Computed values

Y3SnSe2 (space group Immm) by r2SCAN+rVV10 -> mean Bader atomic volume of yttrium 16.5 Å^3, mean Bader atomic volume of tin 40.0 Å^3, mean Bader atomic volume of selenium 32.9 Å^3
V5ZnAl4 (space group P4/mmm) by r²SCAN -> mean Bader atomic volume of vanadium 13.3 Å^3, mean Bader atomic volume of zinc 15.9 Å^3, mean Bader atomic volume of aluminum 15.2 Å^3
Ce2S3F (space group Ibam) by r²SCAN -> mean Bader atomic volume of cerium 18.9 Å^3, mean Bader atomic volume of sulfur 28.8 Å^3, mean Bader atomic volume of fluorine 17.6 Å^3
Ni12ZnSi3 (space group P4/mmm) by r²SCAN -> mean Bader atomic volume of nickel 10.5 Å^3, mean Bader atomic volume of zinc 10.3 Å^3, mean Bader atomic volume of silicon 10.7 Å^3
VSe4I (space group C2/c) by r2SCAN+rVV10 -> mean Bader atomic volume of vanadium 9.5 Å^3, mean Bader atomic volume of selenium 28.4 Å^3, mean Bader atomic volume of iodine 42.2 Å^3
Hf8C3P2N3 (space group P-3m1) by r²SCAN -> mean Bader atomic volume of hafnium 11.7 Å^3, mean Bader atomic volume of carbon 14.1 Å^3, mean Bader atomic volume of phosphorus 20.4 Å^3, mean Bader atomic volume of nitrogen 12.6 Å^3
Tl3Ce2MnS6 (space group C2/m) by r2SCAN+rVV10 -> mean Bader atomic volume of thallium 29.5 Å^3, mean Bader atomic volume of cerium 19.1 Å^3, mean Bader atomic volume of manganese 12.4 Å^3, mean Bader atomic volume of sulfur 28.1 Å^3
L21 GdAu2In by r²SCAN -> mean Bader atomic volume of gadolinium 16.4 Å^3, mean Bader atomic volume of gold 24.8 Å^3, mean Bader atomic volume of indium 19.6 Å^3
Fe3TiV2(PO4)6 (space group P1) by r2SCAN+U -> mean Bader atomic volume of iron 7.5 Å^3, mean Bader atomic volume of titanium 6.8 Å^3, mean Bader atomic volume of vanadium 10.2 Å^3, mean Bader atomic volume of phosphorus 2.8 Å^3, mean Bader atomic volume of oxygen 15.0 Å^3
RuIr3 (space group I4/mmm) by r²SCAN -> mean Bader atomic volume of ruthenium 12.5 Å^3, mean Bader atomic volume of iridium 14.5 Å^3
K6IBr3Cl2 (space group C2/m) by r2SCAN+rVV10 -> mean Bader atomic volume of potassium 22.0 Å^3, mean Bader atomic volume of iodine 57.6 Å^3, mean Bader atomic volume of bromine 47.8 Å^3, mean Bader atomic volume of chlorine 41.6 Å^3
Y2SnF8 (space group C2/m) by r²SCAN -> mean Bader atomic volume of yttrium 11.6 Å^3, mean Bader atomic volume of tin 18.6 Å^3, mean Bader atomic volume of fluorine 12.7 Å^3